DFT results

| Crystal | Space group | Case | Theory | Solution energy of Ga [eV] | ΔH_sol(Ga) at saturation [eV] | Lattice volume change per dissolved gallium atom [Å³] | Heat of solution at saturation minus that from the element [eV] |
|---|---|---|---|---|---|---|---|
| orthorhombic TaGe2 | #62 | Ga as a dilute alloying solute | r2SCAN | 0.46 | 0.52 | 1.4 | 0.06 |
| hexagonal HfGe | #194 | Ga as a dilute alloying solute | r2SCAN | 0.82 | 1.11 | 0.6 | 0.29 |